Computed values

compound & symmetry & system & theory & result & lab value \\
\hline
Cs2AgPbCl6 & #139 & - & r2SCAN & cell parameter a 7.583 Å; unit-cell edge length c 10.72 Å & - \\
ZrTi2Se6 & #164 & - & r²SCAN+D3(BJ) & cell parameter a 3.629 Å; unit-cell edge length c 18.17 Å; theoretical density 5.293 g/cm^3; ⟨dNN⟩ 2.597 Å; shortest Ti–neighbor distance in the first coordination shell 2.567 Å; distance from Ti to its farthest first-shell neighbor 2.567 Å & - \\
FeRhF5 & #15 & - & PBE+U & cell parameter a 8.692 Å; b lattice parameter 6.532 Å; unit-cell edge length c 7.517 Å; cell angle beta (conventional cell) 115.2 degrees & - \\
B11 TiAu & #129 & -1% biaxial strain parallel to (001) & r2SCAN & cell parameter a 3.294 Å; unit-cell edge length c 6.172 Å; theoretical density 12.14 g/cm^3; ⟨dNN⟩ 2.714 Å; shortest Ti–neighbor distance in the first coordination shell 2.714 Å; distance from Ti to its farthest first-shell neighbor 3.294 Å & unstrained TiAu (TiCu type (B11), P4/nmm): a = 3.33 Å (room-temperature phase) \\
RaIn2P2 & #194 & - & r2SCAN & cell parameter a 4.226 Å; unit-cell edge length c 18.81 Å & - \\
AlB3N3P & Amm2 & - & r2SCAN & cell parameter a 2.568 Å; b lattice parameter 6.930 Å; unit-cell edge length c 7.743 Å; theoretical density 3.191 g/cm^3; ⟨dNN⟩ 1.608 Å & - \\
CeOsSi3 & #107 & - & r2SCAN & cell parameter a 4.194 Å; unit-cell edge length c 9.980 Å; theoretical density 7.843 g/cm^3; ⟨dNN⟩ 2.489 Å; shortest interatomic distance 2.334 Å & - \\
TiTaO4 & #88 & pressure: 20 GPa & r2SCAN & cell parameter a 4.834 Å; unit-cell edge length c 9.801 Å; theoretical density 8.491 g/cm^3; ⟨dNN⟩ 1.934 Å; ⟨dNN⟩ (Ti site, 8-fold coordination) 2.161 Å & - \\